Computed values

At the DFT (r2SCAN) level, GdAl (space group Cmcm) shows an energy above the convex hull of 30 meV atom⁻¹, a crystal binding energy relative to isolated atoms of 4.25 eV atom⁻¹, an electronic DOS g(EF) of 0.38 per eV per atom, a bare linear specific-heat coefficient γb of 1.78 mJ/(mol K²) and a mass density of 6.40 g cm⁻³. Experimentally, GdAl (rhombic, Pbcm) has a density of 6.374 g/cm³ (X-ray density).
At the DFT (r2SCAN) level, orthorhombic InSr2Ge (space group Amm2) shows an energy above the convex hull of 3 meV atom⁻¹, a crystal binding energy relative to isolated atoms of 3.12 eV atom⁻¹, an electronic DOS g(EF) of 0.28 per eV per atom, a bare linear specific-heat coefficient γb of 2.64 mJ/(mol K²) and a mass density of 4.64 g cm⁻³.
According to r2SCAN+rVV10, hexagonal Ni3GeTe2 (space group P6_3/mmc) has an energy above the convex hull of 6 meV atom⁻¹, a crystal binding energy relative to isolated atoms of 4.22 eV atom⁻¹, an electronic DOS g(EF) of 0.56 per eV per atom, a bare linear specific-heat coefficient γb of 7.98 mJ/(mol K²), a mass density of 7.70 g cm⁻³ and a ΔEf with SOC of -0.254 eV atom⁻¹. As measured, it has a density of 7.89 g/cm³ (hexagonal, X-ray density).
At the DFT (r2SCAN) level, Ti2Ni2Ag (space group P4/mbm) shows an energy above the convex hull of 40 meV atom⁻¹, a crystal binding energy relative to isolated atoms of 4.59 eV atom⁻¹, an electronic DOS g(EF) of 0.83 per eV per atom, a bare linear specific-heat coefficient γb of 9.80 mJ/(mol K²) and a mass density of 7.56 g cm⁻³.
At the DFT (r2SCAN) level, cubic GaV6P (space group Pm-3) shows an energy above the convex hull of 44 meV atom⁻¹, a crystal binding energy relative to isolated atoms of 4.74 eV atom⁻¹, an electronic DOS g(EF) of 1.13 per eV per atom, a bare linear specific-heat coefficient γb of 21.20 mJ/(mol K²) and a mass density of 6.59 g cm⁻³.
According to DFT (r2SCAN), Rb2K2F5 (space group Cmce) has an energy above the convex hull of 55 meV atom⁻¹, a crystal binding energy relative to isolated atoms of 3.41 eV atom⁻¹, an electronic DOS g(EF) of 1.17 per eV per atom, a bare linear specific-heat coefficient γb of 24.93 mJ/(mol K²) and a mass density of 3.29 g cm⁻³.
According to r2SCAN+rVV10, monoclinic Bi3InCa2 (space group C2/c) has an energy above the convex hull of 116 meV atom⁻¹, a crystal binding energy relative to isolated atoms of 3.02 eV atom⁻¹, an electronic DOS g(EF) of 0.43 per eV per atom, a bare linear specific-heat coefficient γb of 6.12 mJ/(mol K²), a mass density of 7.59 g cm⁻³ and a ΔEf with SOC of -0.570 eV atom⁻¹.
At the r2SCAN+rVV10 level, Ta2CTeS (space group P3m1) shows an energy above the convex hull of 0.0 meV atom⁻¹, a crystal binding energy relative to isolated atoms of 6.82 eV atom⁻¹, an electronic DOS g(EF) of 0.20 per eV per atom, a bare linear specific-heat coefficient γb of 2.40 mJ/(mol K²), a mass density of 10.05 g cm⁻³ and a ΔEf with SOC of -0.822 eV atom⁻¹.
According to DFT (r2SCAN), Y14ScZr (space group P4/mmm) has an energy above the convex hull of 86 meV atom⁻¹, a crystal binding energy relative to isolated atoms of 4.13 eV atom⁻¹, an electronic DOS g(EF) of 1.05 per eV per atom, a bare linear specific-heat coefficient γb of 39.7 mJ/(mol K²) and a mass density of 4.45 g cm⁻³.
According to DFT (r2SCAN), LaMgCuSn2 (space group I-4m2) has an energy above the convex hull of 83 meV atom⁻¹, a crystal binding energy relative to isolated atoms of 3.67 eV atom⁻¹, an electronic DOS g(EF) of 0.55 per eV per atom, a bare linear specific-heat coefficient γb of 6.50 mJ/(mol K²), a mass density of 6.40 g cm⁻³ and a ΔEf with SOC of -0.460 eV atom⁻¹.
At the DFT (r2SCAN) level, orthorhombic GaPt6Ni5 (space group Immm) shows an energy above the convex hull of 7 meV atom⁻¹, a crystal binding energy relative to isolated atoms of 5.25 eV atom⁻¹, an electronic DOS g(EF) of 0.88 per eV per atom, a bare linear specific-heat coefficient γb of 25.0 mJ/(mol K²), a mass density of 15.91 g cm⁻³ and a ΔEf with SOC of -0.223 eV atom⁻¹.
At the DFT (r2SCAN) level, tetragonal CuPtRh2 (space group I-4m2) shows an energy above the convex hull of 39 meV atom⁻¹, a crystal binding energy relative to isolated atoms of 5.17 eV atom⁻¹, an electronic DOS g(EF) of 0.75 per eV per atom, a bare linear specific-heat coefficient γb of 7.04 mJ/(mol K²), a mass density of 14.16 g cm⁻³ and a ΔEf with SOC of -0.053 eV atom⁻¹.
According to DFT (r2SCAN), tetragonal NiMoTiHf (space group P4mm) has an energy above the convex hull of 71 meV atom⁻¹, a crystal binding energy relative to isolated atoms of 5.57 eV atom⁻¹, an electronic DOS g(EF) of 0.79 per eV per atom, a bare linear specific-heat coefficient γb of 7.44 mJ/(mol K²), a mass density of 10 g cm⁻³ and a ΔEf with SOC of -0.241 eV atom⁻¹.
According to DFT (r2SCAN), monoclinic Hf4CO (space group P2_1/c) has an energy above the convex hull of 62 meV atom⁻¹, a crystal binding energy relative to isolated atoms of 7.28 eV atom⁻¹, an electronic DOS g(EF) of 0.31 per eV per atom, a bare linear specific-heat coefficient γb of 4.32 mJ/(mol K²), a mass density of 13.07 g cm⁻³ and a ΔEf with SOC of -1.297 eV atom⁻¹.
According to DFT (r2SCAN), cubic Pt2Ta4C (space group Fd-3m) has an energy above the convex hull of 30 meV atom⁻¹, a crystal binding energy relative to isolated atoms of 7.92 eV atom⁻¹, an electronic DOS g(EF) of 0.65 per eV per atom, a bare linear specific-heat coefficient γb of 10.71 mJ/(mol K²), a mass density of 17.29 g cm⁻³ and a ΔEf with SOC of -0.671 eV atom⁻¹.
At the DFT (r2SCAN) level, monoclinic PdY4PSe2 (space group P2/m) shows an energy above the convex hull of 78 meV atom⁻¹, a crystal binding energy relative to isolated atoms of 5.32 eV atom⁻¹, an electronic DOS g(EF) of 0.52 per eV per atom, a bare linear specific-heat coefficient γb of 9.84 mJ/(mol K²) and a mass density of 5.66 g cm⁻³.
At the r2SCAN+rVV10 level, La2MgCoTe (space group P4/mmm) shows an energy above the convex hull of 134 meV atom⁻¹, a crystal binding energy relative to isolated atoms of 4.21 eV atom⁻¹, an electronic DOS g(EF) of 0.45 per eV per atom, a bare linear specific-heat coefficient γb of 5.30 mJ/(mol K²), a mass density of 6.18 g cm⁻³ and a ΔEf with SOC of -0.652 eV atom⁻¹.
According to r2SCAN+rVV10, Sr4Sb3 (space group I-43d) has an energy above the convex hull of 30 meV atom⁻¹, a crystal binding energy relative to isolated atoms of 3.54 eV atom⁻¹, an electronic DOS g(EF) of 0.84 per eV per atom, a bare linear specific-heat coefficient γb of 13.86 mJ/(mol K²), a mass density of 4.83 g cm⁻³ and a ΔEf with SOC of -1.236 eV atom⁻¹.
According to DFT (r2SCAN), orthorhombic InPd3Ba3 (space group Cmcm) has an energy above the convex hull of 36 meV atom⁻¹, a crystal binding energy relative to isolated atoms of 3.57 eV atom⁻¹, an electronic DOS g(EF) of 0.72 per eV per atom, a bare linear specific-heat coefficient γb of 11.83 mJ/(mol K²) and a mass density of 6.84 g cm⁻³.
According to DFT (r2SCAN), LaIr4In6 (space group I-42m) has an energy above the convex hull of 34 meV atom⁻¹, a crystal binding energy relative to isolated atoms of 4.65 eV atom⁻¹, an electronic DOS g(EF) of 0.58 per eV per atom, a bare linear specific-heat coefficient γb of 15.2 mJ/(mol K²), a mass density of 10.99 g cm⁻³ and a ΔEf with SOC of -0.388 eV atom⁻¹.
At the r2SCAN+rVV10 level, Y4Se2S (space group R-3m) shows an energy above the convex hull of 7 meV atom⁻¹, a crystal binding energy relative to isolated atoms of 5.52 eV atom⁻¹, an electronic DOS g(EF) of 0.56 per eV per atom, a bare linear specific-heat coefficient γb of 9.17 mJ/(mol K²) and a mass density of 5.24 g cm⁻³.
At the DFT (r2SCAN) level, orthorhombic La3Ge (space group Pnma) shows an energy above the convex hull of 21 meV atom⁻¹, a crystal binding energy relative to isolated atoms of 4.48 eV atom⁻¹, an electronic DOS g(EF) of 0.58 per eV per atom, a bare linear specific-heat coefficient γb of 5.48 mJ/(mol K²) and a mass density of 6.07 g cm⁻³.
According to DFT (r2SCAN), orthorhombic SnAgLa (space group Pnma) has an energy above the convex hull of 16 meV atom⁻¹, a crystal binding energy relative to isolated atoms of 4.06 eV atom⁻¹, an electronic DOS g(EF) of 0.27 per eV per atom, a bare linear specific-heat coefficient γb of 1.89 mJ/(mol K²), a mass density of 7.62 g cm⁻³ and a ΔEf with SOC of -0.709 eV atom⁻¹.
At the DFT (r2SCAN) level, Ca2MgPt4Zn3 (space group P-4m2) shows an energy above the convex hull of 54 meV atom⁻¹, a crystal binding energy relative to isolated atoms of 4.09 eV atom⁻¹, an electronic DOS g(EF) of 0.33 per eV per atom, a bare linear specific-heat coefficient γb of 7.7 mJ/(mol K²), a mass density of 9.58 g cm⁻³ and a ΔEf with SOC of -0.756 eV atom⁻¹.